Task: estimate the r²SCAN result for TaW2Mo (Immm).
Answer: energy above the convex hull 6 meV/atom, energy of cohesion 7.50 eV/atom, total DOS at the Fermi energy 0.38 per eV per atom, unrenormalized Sommerfeld coefficient γ0 3.60 mJ/(mol K²), mass density 16.46 g/cm^3 and ΔEf with SOC -0.119 eV/atom

Task: estimate the r²SCAN result for BCo3Sn (Pm-3m, No. 221).
Answer: energy above the convex hull 136 meV/atom, energy of cohesion 4.71 eV/atom, total DOS at the Fermi energy 0.39 per eV per atom, unrenormalized Sommerfeld coefficient γ0 4.60 mJ/(mol K²), mass density 8.87 g/cm^3 and ΔEf with SOC 0.023 eV/atom

Task: estimate the r²SCAN result for GaLiNiZn (F-43m, No. 216).
Answer: energy above the convex hull 3 meV/atom, energy of cohesion 2.97 eV/atom, total DOS at the Fermi energy 0.32 per eV per atom, unrenormalized Sommerfeld coefficient γ0 3.04 mJ/(mol K²) and mass density 6.78 g/cm^3

Q: What does r²SCAN give for GaRh6V3 (P2_1/m, No. 11)?
A: The energy above the convex hull is 35 meV/atom, the energy of cohesion is 5.42 eV/atom, the total DOS at the Fermi energy is 0.54 per eV per atom, the unrenormalized Sommerfeld coefficient γ0 is 12.7 mJ/(mol K²) and the mass density is 10.27 g/cm^3.

Task: estimate the r2SCAN+U result for Ni2Fe3Sn(PO4)6 (R3).
Answer: energy above the convex hull 46 meV/atom, total DOS at the Fermi energy 0.27 per eV per atom, unrenormalized Sommerfeld coefficient γ0 22.7 mJ/(mol K²), mass density 3.71 g/cm^3 and ΔEf with SOC -2.103 eV/atom

Q: What does r²SCAN give for Co2In5Zr4 (P2/m, No. 10)?
A: The energy above the convex hull is 0.0 meV/atom, the energy of cohesion is 4.42 eV/atom, the total DOS at the Fermi energy is 0.34 per eV per atom, the unrenormalized Sommerfeld coefficient γ0 is 8.7 mJ/(mol K²) and the mass density is 7.86 g/cm^3.

Q: What does r²SCAN give for CrFe5V6 (Immm, No. 71)?
A: The energy above the convex hull is 32 meV/atom, the energy of cohesion is 4.64 eV/atom, the total DOS at the Fermi energy is 0.66 per eV per atom, the unrenormalized Sommerfeld coefficient γ0 is 18.6 mJ/(mol K²) and the mass density is 6.89 g/cm^3.

Task: estimate the r²SCAN result for Pd2SbTi (P4/mmm, No. 123).
Answer: energy above the convex hull 129 meV/atom, energy of cohesion 4.37 eV/atom, total DOS at the Fermi energy 0.51 per eV per atom, unrenormalized Sommerfeld coefficient γ0 4.76 mJ/(mol K²), mass density 9.53 g/cm^3 and ΔEf with SOC -0.510 eV/atom

Q: What does r²SCAN give for Al2CrIr2NiV2 (P-4m2, No. 115)?
A: The energy above the convex hull is 54 meV/atom, the energy of cohesion is 5.46 eV/atom, the total DOS at the Fermi energy is 0.51 per eV per atom, the unrenormalized Sommerfeld coefficient γ0 is 9.60 mJ/(mol K²), the mass density is 10.31 g/cm^3 and the ΔEf with SOC is -0.597 eV/atom.

Task: estimate the r²SCAN result for WFeSi (Pnma).
Answer: energy above the convex hull 94 meV/atom, energy of cohesion 5.93 eV/atom, total DOS at the Fermi energy 0.68 per eV per atom, unrenormalized Sommerfeld coefficient γ0 4.80 mJ/(mol K²), mass density 11.53 g/cm^3 and ΔEf with SOC -0.151 eV/atom

Task: estimate the r²SCAN result for As3Ba2Pd3 (Immm, No. 71).
Answer: energy above the convex hull 0.0 meV/atom, energy of cohesion 4.06 eV/atom, total DOS at the Fermi energy 0.33 per eV per atom, unrenormalized Sommerfeld coefficient γ0 6.24 mJ/(mol K²) and mass density 7.45 g/cm^3

Q: What does r²SCAN give for Ge3NiPt4Sr2 (P-4m2, No. 115)?
A: The energy above the convex hull is 48 meV/atom, the energy of cohesion is 5.01 eV/atom, the total DOS at the Fermi energy is 0.52 per eV per atom, the unrenormalized Sommerfeld coefficient γ0 is 12.3 mJ/(mol K²), the mass density is 10.67 g/cm^3 and the ΔEf with SOC is -0.724 eV/atom.

Q: What does r2SCAN+rVV10 give for Ba3CrS9U2 (P-3m1, No. 164)?
A: The energy above the convex hull is 32 meV/atom, the energy of cohesion is 5.27 eV/atom, the total DOS at the Fermi energy is 0.14 per eV per atom, the unrenormalized Sommerfeld coefficient γ0 is 5.1 mJ/(mol K²), the mass density is 5.35 g/cm^3 and the ΔEf with SOC is -1.939 eV/atom.

Q: What does r²SCAN give for Ca3Si5 (P-62m)?
A: The energy above the convex hull is 43 meV/atom, the energy of cohesion is 4.13 eV/atom, the total DOS at the Fermi energy is 0.36 per eV per atom, the unrenormalized Sommerfeld coefficient γ0 is 6.80 mJ/(mol K²) and the mass density is 2.42 g/cm^3.

Q: What does r²SCAN give for Ga2Ti3W (P4/mmm, No. 123)?
A: The energy above the convex hull is 42 meV/atom, the energy of cohesion is 5.00 eV/atom, the total DOS at the Fermi energy is 0.44 per eV per atom, the unrenormalized Sommerfeld coefficient γ0 is 6.24 mJ/(mol K²), the mass density is 8.19 g/cm^3 and the ΔEf with SOC is -0.380 eV/atom.

Task: estimate the r²SCAN result for Eu2IrH6 (Fm-3m).
Answer: energy above the convex hull 6 meV/atom, energy of cohesion 3.50 eV/atom, total DOS at the Fermi energy 0.17 per eV per atom, unrenormalized Sommerfeld coefficient γ0 3.51 mJ/(mol K²), mass density 7.84 g/cm^3 and ΔEf with SOC -0.661 eV/atom

Q: What does r²SCAN give for ErGa3 (Pm-3m)?
A: The energy above the convex hull is 16 meV/atom, the total DOS at the Fermi energy is 0.42 per eV per atom, the unrenormalized Sommerfeld coefficient γ0 is 3.92 mJ/(mol K²) and the mass density is 8.41 g/cm^3.

Task: estimate the r²SCAN result for Ti8Ir7Al15 (Imm2).
Answer: energy above the convex hull 0.0 meV/atom, energy of cohesion 5.60 eV/atom, total DOS at the Fermi energy 0.53 per eV per atom, unrenormalized Sommerfeld coefficient γ0 37.5 mJ/(mol K²), mass density 7.85 g/cm^3 and ΔEf with SOC -0.893 eV/atom

Q: What does r²SCAN give for AgAu4Ga3Sr2 (P-4m2, No. 115)?
A: The energy above the convex hull is 23 meV/atom, the energy of cohesion is 3.44 eV/atom, the total DOS at the Fermi energy is 0.40 per eV per atom, the unrenormalized Sommerfeld coefficient γ0 is 9.5 mJ/(mol K²), the mass density is 9.74 g/cm^3 and the ΔEf with SOC is -0.587 eV/atom.

Q: What does r²SCAN give for TiV4W5 (P4/mmm, No. 123)?
A: The energy above the convex hull is 46 meV/atom, the energy of cohesion is 6.36 eV/atom, the total DOS at the Fermi energy is 1.01 per eV per atom, the unrenormalized Sommerfeld coefficient γ0 is 23.8 mJ/(mol K²), the mass density is 13.22 g/cm^3 and the ΔEf with SOC is -0.022 eV/atom.

Q: What does r2SCAN+U give for SrNp2F11 (Ibam)?
A: The energy above the convex hull is 57 meV/atom, the total DOS at the Fermi energy is 0.41 per eV per atom, the unrenormalized Sommerfeld coefficient γ0 is 13.7 mJ/(mol K²), the mass density is 5.05 g/cm^3 and the Fermi-level density of states g(EF) in the presence of SOC is 0.41 per eV per atom.

Q: What does r²SCAN give for La4Ru2Sn (Cc, No. 9)?
A: The energy above the convex hull is 71 meV/atom, the energy of cohesion is 4.96 eV/atom, the total DOS at the Fermi energy is 0.32 per eV per atom, the unrenormalized Sommerfeld coefficient γ0 is 5.39 mJ/(mol K²), the mass density is 7.33 g/cm^3 and the ΔEf with SOC is -0.448 eV/atom.

Task: estimate the r²SCAN result for Nb3TiZr (Cmcm, No. 63).
Answer: energy above the convex hull 109 meV/atom, energy of cohesion 5.83 eV/atom, total DOS at the Fermi energy 1.61 per eV per atom, unrenormalized Sommerfeld coefficient γ0 19.05 mJ/(mol K²) and mass density 7.42 g/cm^3

Q: What does r²SCAN give for Zr2IrPdCu2Al2 (P-4m2)?
A: The energy above the convex hull is 76 meV/atom, the energy of cohesion is 5.35 eV/atom, the total DOS at the Fermi energy is 0.50 per eV per atom, the unrenormalized Sommerfeld coefficient γ0 is 9.44 mJ/(mol K²), the mass density is 8.76 g/cm^3 and the ΔEf with SOC is -0.652 eV/atom.